Calculated properties

## alpha-manganese(III) oxide hydroxide
r²SCAN results
density: 4.16 g/cm3
E_hull (compound itself excluded from the hull): -22 meV/atom
atomization energy per atom: 4.52 eV/atom
experiment: density = 4140 kg/m³ (groutite, α)

## cubic Cl6 Cs2 Lu1 Rb1 (Fm-3m, No. 225)
r²SCAN results
density: 3.38 g/cm3
E_hull (compound itself excluded from the hull): 24 meV/atom
atomization energy per atom: 3.87 eV/atom

## tetragonal Ge2 Sr1 Zn2 (I4/mmm, No. 139)
r²SCAN results
density: 5.96 g/cm3
E_hull (compound itself excluded from the hull): -14 meV/atom
atomization energy per atom: 2.92 eV/atom
total DOS at the Fermi energy: 0.17 per eV per atom

## orthorhombic Ag1 La5 O7 S5 Ti2 (Pnma, No. 62)
r²SCAN results
density: 5.42 g/cm3
E_hull (compound itself excluded from the hull): -18 meV/atom
atomization energy per atom: 6.31 eV/atom